Calculations on ScPdPtAu [I-4m2] with r2SCAN meta-GGA yield a density of states at the Fermi level of 0.30 per eV per atom. Calculations on Co₄MnVSi₂ [R3̄m, rhombohedral] with r2SCAN meta-GGA yield a density of states at the Fermi level of 0.43 per eV per atom. Calculations on AuNiMg₂ [P4/mmm, tetragonal] with r2SCAN meta-GGA yield a density of states at the Fermi level of 0.39 per eV per atom. With r2SCAN meta-GGA, we obtain for Al₂CuPtY [I4mm, tetragonal] a density of states at the Fermi level of 0.53 per eV per atom. With r2SCAN meta-GGA, we obtain for Fe₃MnTi₂ [P6₃/mmc, hexagonal] a density of states at the Fermi level of 0.47 per eV per atom. Calculations on Nb3C2 [R-3c] with r2SCAN meta-GGA yield a density of states at the Fermi level of 0.55 per eV per atom. With r2SCAN+U, we obtain for Mn₄SrF₁₂ [Im3̄m, cubic] a density of states at the Fermi level of 0.17 per eV per atom. With r2SCAN meta-GGA, we obtain for ZnRh₄La₂Ge₃ [P4̄m2, tetragonal] a density of states at the Fermi level of 0.65 per eV per atom.